With r2SCAN, quasi-harmonic to first order, at constant pressure, with the electrons' part, if any, we obtain for Ca6SnO8 (space group Fm-3m) a heat capacity at constant pressure at 300 K by r2SCAN of 312 J/(mol K).
With r2SCAN, quasi-harmonic to first order, at constant pressure, with the electrons' part, if any, we obtain for Al2Nb2ZrHf3 (space group #6) a heat capacity at constant pressure at 300 K by r2SCAN of 194.4 J/(mol K).
Calculations on ZnCo2O4 (space group P2/m) with r2SCAN, quasi-harmonic to first order, at constant pressure, with the electrons' part, if any yield a heat capacity at constant pressure at 300 K by r2SCAN of 128.1 J/(mol K).
Calculations on quadruple perovskite Sn4Cu3SrO12 with r2SCAN, quasi-harmonic to first order, at constant pressure, with the electrons' part, if any yield a heat capacity at constant pressure at 300 K by r2SCAN of 392 J/(mol K).
With r2SCAN, quasi-harmonic to first order, at constant pressure, with the electrons' part, if any, we obtain for Ni2PdP (space group Cmcm) a heat capacity at constant pressure at 300 K by r2SCAN of 94.0 J/(mol K).
Calculations on Ta2Ti4C5 (space group #12) with r2SCAN, quasi-harmonic to first order, at constant pressure, with the electrons' part, if any yield a heat capacity at constant pressure at 300 K by r2SCAN of 199 J/(mol K).
With r2SCAN+rVV10, quasi-harmonic to first order, at constant pressure, with the electrons' part, if any, we obtain for MgLa3O (space group #221) a heat capacity at constant pressure at 300 K by r2SCAN of 122.0 J/(mol K).
With r2SCAN, quasi-harmonic to first order, at constant pressure, with the electrons' part, if any, we obtain for two-layer pseudowollastonite (CaSiO3) a heat capacity at constant pressure at 300 K by r2SCAN of 87.5 J/(mol K). In the lab, it shows a heat capacity of 86.45 J/(mol K) (α, pseudowollastonite, 298 K).
With r2SCAN, quasi-harmonic to first order, at constant pressure, with the electrons' part, if any, we obtain for ZrSc2N3 (space group #139) a heat capacity at constant pressure at 300 K by r2SCAN of 116.4 J/(mol K).
Calculations on NiZrSi2 (space group #63) with r2SCAN, quasi-harmonic to first order, at constant pressure, with the electrons' part, if any yield a heat capacity at constant pressure at 300 K by r2SCAN of 88.0 J/(mol K).
With r2SCAN, quasi-harmonic to first order, at constant pressure, with the electrons' part, if any, we obtain for Zn11Lu (space group #221) a heat capacity at constant pressure at 300 K by r2SCAN of 298 J/(mol K).
With r2SCAN+rVV10, quasi-harmonic to first order, at constant pressure, with the electrons' part, if any, we obtain for Ge3AsP2 (space group #12) a heat capacity at constant pressure at 300 K by r2SCAN of 134.4 J/(mol K).
With r2SCAN, quasi-harmonic to first order, at constant pressure, with the electrons' part, if any, we obtain for TcMn3Si4 (space group R3) a heat capacity at constant pressure at 300 K by r2SCAN of 178.4 J/(mol K).
With r2SCAN, quasi-harmonic to first order, at constant pressure, with the electrons' part, if any, we obtain for rock-salt SrO (space group Fm-3m) a heat capacity at constant pressure at 300 K by r2SCAN of 45.6 J/(mol K). Experiment gives it a heat capacity of 45.03 J/(mol K) (298 K).
Calculations on Cr3B4 (space group #71) with r2SCAN, quasi-harmonic to first order, at constant pressure, with the electrons' part, if any yield a heat capacity at constant pressure at 300 K by r2SCAN of 118.3 J/(mol K).
Calculations on BaSr2Y6O12 (space group P-6) with r2SCAN, quasi-harmonic to first order, at constant pressure, with the electrons' part, if any yield a heat capacity at constant pressure at 300 K by r2SCAN of 447 J/(mol K).
With r2SCAN, quasi-harmonic to first order, at constant pressure, with the electrons' part, if any, we obtain for FeSi-type RuSi (space group #198) a heat capacity at constant pressure at 300 K by r2SCAN of 43.2 J/(mol K).
With r2SCAN, quasi-harmonic to first order, at constant pressure, with the electrons' part, if any, we obtain for Al3ScO6 (space group #12) a heat capacity at constant pressure at 300 K by r2SCAN of 166 J/(mol K).
Calculations on Li3Zn2Sn4 (space group P63/mmc) with r2SCAN, quasi-harmonic to first order, at constant pressure, with the electrons' part, if any yield a heat capacity at constant pressure at 300 K by r2SCAN of 218.7 J/(mol K).
Calculations on Hf7Ba2O16 (space group #148) with r2SCAN, quasi-harmonic to first order, at constant pressure, with the electrons' part, if any yield a heat capacity at constant pressure at 300 K by r2SCAN of 497 J/(mol K).
With r2SCAN, quasi-harmonic to first order, at constant pressure, with the electrons' part, if any, we obtain for BeCu2GeSe4 (space group #82) a heat capacity at constant pressure at 300 K by r2SCAN of 184.8 J/(mol K).
Calculations on AgNi8Sc3 (space group #160) with r2SCAN, quasi-harmonic to first order, at constant pressure, with the electrons' part, if any yield a heat capacity at constant pressure at 300 K by r2SCAN of 289 J/(mol K).
Calculations on CuHf (space group #129) with r2SCAN, quasi-harmonic to first order, at constant pressure, with the electrons' part, if any yield a heat capacity at constant pressure at 300 K by r2SCAN of 49.6 J/(mol K).
Calculations on AlTi3C2 MAX phase with r2SCAN, quasi-harmonic to first order, at constant pressure, with the electrons' part, if any yield a heat capacity at constant pressure at 300 K by r2SCAN of 113.4 J/(mol K).